First-principles data

Q: What does r²SCAN give for the (10-10) surface plane of scandium zinc silicide Sc4Zn3Si [R-3m] (6.7 Å thin film)?
A: The work function Φ is 3.56 eV.

Q: What does r²SCAN give for the Sr-Ca-Mg compound Sr2Ca2Mg3 [Cmmm]?
A: The perceptual lightness L* is 80, the CIELAB a* is -1, the colour coordinate b* is 2 and the chroma C* is 2.

Q: What does HSE give for the V-Al-Zn compound V6AlZn [Amm2] (in the V6AlSn lattice)?
A: The calculated E_g is 0.00 eV.

Task: estimate the r2SCAN + SOC result for holes in strontium magnesium fluoride SrMgF4 [Cmcm] (remark: The holes are so heavy that they may hop rather than move in bands, which the calculation assumes).
Answer: Seebeck coefficient S at T = 600 K and doping concentration 1e+18 cm⁻³ 865 μV/K, Seebeck coefficient S at T = 600 K and doping concentration 1e+19 cm⁻³ 667 μV/K, Seebeck coefficient S at T = 600 K and doping concentration 1e+20 cm⁻³ 468 μV/K and Seebeck coefficient S at T = 600 K and doping concentration 1e+21 cm⁻³ 270 μV/K

Q: What does GGA-PBEsol give for pyrochlore Gd2Sn2O7?
A: The ε(0) is 19.4.

Task: estimate the DFT-LDA result for TaNbCSe2 [P3m1].
Answer: N(E) within ~0.2 eV of E_F 0.180 states/eV per atom

Q: What does r2SCAN+rVV10 give for Fm-3m HfO2(111) on a P42/mnm TiO2(100) substrate?
A: The W_sep is 1.64 J m⁻², the shortest nearest-neighbour distance across the interface is 1.79 Å and the interface dipole potential step ΔV is -0.66 eV.

Task: estimate the DD-r2SCANH with spin-orbit coupling result for CaSnO3 [R-3].
Answer: lowest direct band-to-band transition energy minus band gap in DD-r2SCANH 0.27 eV